Computed values

Q: What does PBEsol give for AuNi2Sn (P4/mmm)?
A: The ρ0λ averaged over transport directions is 11.73 10⁻¹⁶ Ω m², the ρ0λ within the basal plane is 10.24 10⁻¹⁶ Ω m², the bulk resistivity × MFP, c direction is 16.52 10⁻¹⁶ Ω m², the Poisson's ratio (Hill) is 0.372, the vL (polycrystal) is 4.341 km s⁻¹ and the transverse sound velocity vt of the polycrystalline aggregate is 1.963 km s⁻¹.